## SnLaBa2Se5 in Cmc21
r2SCAN+rVV10 results
states at Fermi level with spin-orbit coupling: 0.06 per eV per atom

## YbAl3AmO7 in Cmm2
DFT (r2SCAN) results
states at Fermi level with spin-orbit coupling: 0.93 per eV per atom